Computed values

1. NiGa2S4 [P-3m1]: r2SCAN+rVV10 shifted to the HSE06 gap calculated onset above band gap 0.54 eV, onset of direct absorption at 10 per μm 2.96 eV, direct absorption at 589 nm 0.029 per μm, efficiency of an ideal solar cell 0.5 μm thick by direct absorption 9.5 %
2. Ca3TaN3 [Cmcm]: r2SCAN shifted to the HSE06 gap calculated onset above band gap 0.00 eV, onset of direct absorption at 10 per μm 1.23 eV, efficiency of an ideal solar cell 0.5 μm thick by direct absorption 33.4 %
3. LiV3O6 [P1]: r2SCAN+U shifted to the HSE06 gap calculated onset above band gap 0.03 eV, onset of direct absorption at 10 per μm 2.41 eV, direct absorption at 589 nm 0.00 per μm, efficiency of an ideal solar cell 0.5 μm thick by direct absorption 15.7 %
4. LiTiON [Pmmn]: r2SCAN shifted to the HSE06 gap calculated onset above band gap 0.18 eV, onset of direct absorption at 10 per μm 3.02 eV, direct absorption at 589 nm 0.00 per μm, efficiency of an ideal solar cell 0.5 μm thick by direct absorption 13.2 %
5. Li3Y2US6 [C2/m]: r2SCAN shifted to the HSE06 gap calculated onset above band gap 0.01 eV, onset of direct absorption at 10 per μm 1.48 eV, direct absorption at 589 nm 9.8 per μm, efficiency of an ideal solar cell 0.5 μm thick by direct absorption 30.3 %
6. La2ZnNiO6 [R-3]: r2SCAN+U shifted to the HSE06 gap calculated onset above band gap 0.53 eV, onset of direct absorption at 10 per μm 2.87 eV, direct absorption at 589 nm 0.00 per μm, efficiency of an ideal solar cell 0.5 μm thick by direct absorption 7.1 %
7. MgHg3Te4 [I-42m]: r2SCAN+rVV10 shifted to the HSE06 gap calculated onset above band gap 0.04 eV, onset of direct absorption at 10 per μm 2.09 eV, direct absorption at 589 nm 10 per μm, efficiency of an ideal solar cell 0.5 μm thick by direct absorption 24.7 %
8. CsPaPuO6 [Imma]: r2SCAN shifted to the HSE06 gap calculated onset above band gap 0.21 eV, onset of direct absorption at 10 per μm 3.23 eV, direct absorption at 589 nm 0.00 per μm, efficiency of an ideal solar cell 0.5 μm thick by direct absorption 10.8 %
9. C14H10Cu2N6O [Pc]: r2SCAN+rVV10 shifted to the HSE06 gap calculated onset above band gap 0.04 eV, onset of direct absorption at 10 per μm 2.40 eV, direct absorption at 589 nm 0.00 per μm, efficiency of an ideal solar cell 0.5 μm thick by direct absorption 15.9 %
10. CsBiP2S6 [P21]: r2SCAN shifted to the HSE06 gap+SOC calculated onset above band gap 0.05 eV, onset of direct absorption at 10 per μm 2.77 eV, direct absorption at 589 nm 0.00 per μm, efficiency of an ideal solar cell 0.5 μm thick by direct absorption 11.0 %
11. FeSb2Se4 [C2/m]: r2SCAN+rVV10 shifted to the HSE06 gap calculated onset above band gap 0.20 eV, onset of direct absorption at 10 per μm 2.19 eV, direct absorption at 589 nm 6.9 per μm, efficiency of an ideal solar cell 0.5 μm thick by direct absorption 25.5 %
12. SrYCuTe2Se [Cmcm]: r2SCAN+rVV10 shifted to the HSE06 gap calculated onset above band gap 0.51 eV, onset of direct absorption at 10 per μm 2.97 eV, direct absorption at 589 nm 2.3 per μm, efficiency of an ideal solar cell 0.5 μm thick by direct absorption 16.6 %